Calculated properties

Formula & Symmetry & Functional & Unit cell volume (8 atoms) [Å³] & Volume per atom [Å³] \\
\hline
BeTe & F-43m & r2SCANh & 180.2 & 22.52 \\